DFT (r2SCAN) run on Cu₅Pt₅Sr₂(0 0 1) in Pmmm, No. 47, slab: large finished: adsorption energy of O by r2SCAN = -0.21 eV, adsorption energy of CO by r2SCAN = -1.53 eV, adsorption energy of O less that of CO by r2SCAN = 1.318 eV